Cd2HgZnS4 [#8]; PBEsol (remark: doubtful); total (electronic + ionic) dielectric constant: 12.2
Ba5P9(100) [#43], top layer P, then P, P and P; r²SCAN+rVV10; surface energy γ: 0.71 J/m2
Co3Mn3V2O16 [#1]; r²SCAN+U; elastic constant C44: 67.2 GPa; elastic constant C55: 68.0 GPa; elastic constant C66: 97.3 GPa; elastic constant C14: 4.1 GPa; elastic constant C15: 1.4 GPa; elastic constant C16: -1.8 GPa
BaAgF4 [#140]; r2SCAN; specific heat cv at 298 K: 0.422 J/(g K)
CaGe4O9 [#5]; r2SCAN; elastic constant C46: -16.0 GPa
MoTiSe2Te2 [#156], under an applied pressure of 1.5 GPa; LDA; density of electronic states g(E) within roughly 0.2 eV on either side of the Fermi level: 0.446 states/eV per atom
Sc5Pt6In [#71]; r2SCAN; zz component of the In electric-field-gradient tensor in its principal axis system: -2.29 ×10²¹ V/m²; In-site field-gradient asymmetry parameter: 0.55; In NQCC (absolute value): 42.8 MHz; highest In NQR frequency: 6.95 MHz
DyAl3C3 [#160]; r²SCAN+rVV10; G: 133 GPa; Young modulus: 316 GPa
RbCuO [I4/mmm]; r2SCAN (remark: without LO-TO splitting); highest optical phonon frequency at Γ: 606 cm^-1
Ni2Si/CdS(000-1); r²SCAN with HSE06 band edges (remark: this method failed a lab check: a barrier's change between two contacts on one III–V crystal; this method failed a lab check: a barrier's change between two nitrides or other such compounds on Si or Ge); electron injection barrier: 0.57 eV; hole injection barrier: 1.60 eV
Ti4MoCu [#123]; r2SCAN; absorptive part of the interband relative permittivity at 0.5 eV: 77; absorptive part of the interband relative permittivity at 0.75 eV: 44; absorptive part of the interband relative permittivity at 1 eV: 33; absorptive part of the interband relative permittivity at 1.25 eV: 35; absorptive part of the interband relative permittivity at 1.5 eV: 31; absorptive part of the interband relative permittivity at 2 eV: 24
SrCuCrS3 [#11], calculated at 300 K; r2SCAN; frequency ω at which the normalized cumulative κL reaches 50%: 46 cm^-1; frequency ω at which the normalized cumulative κL reaches 90%: 165 cm^-1
Hg5Te4S [#160]; r²SCAN+rVV10; calculated energy gap including spin-orbit interaction: 0.00 eV
NbRuPt2 [P4/mmm], neutral H interstitial, 32-atom cell, from the pure elements; PBEsol; defect formation enthalpy ΔHf: 0.44 eV
Fr2ZrS3 [#63]; r²SCAN+rVV10; energy above the convex hull: 0.0 meV/atom; density: 5.09 g/cc; E_form (SOC): -1.741 eV per atom
MgAl2Te4 [#111]; r²SCAN+rVV10; G: 17.3 GPa; Young modulus: 44.6 GPa; Poisson's ratio: 0.29; density: 4.36 g/cc; modulus of hydrostatic compression: 34.7 GPa; universal elastic anisotropy index: 1.3